| Formula | Symmetry | Method | Result |
|---|---|---|---|
| orthorhombic SrGaGe2 | Cmcm, no. 63 | r²SCAN | unit cell volume 376.2 Å³; number of atoms in the cell 16; volume per atom 23.51 Å³ |
| orthorhombic CaPbMoO5 | Imm2, no. 44 | rev-vdW-DF2 | unit cell volume (Z = 2) 285.7 Å³ |
| LaGaSe2 | Pmn21 | PET-OMat-S (machine-learned potential) | volume of the conventional unit cell (Z = 2) 202.2 Å³ |
| hexagonal GaBNP | P-6m2, no. 187 | PBEsol+D3 | cell volume (Z = 1) 58.89 Å³ |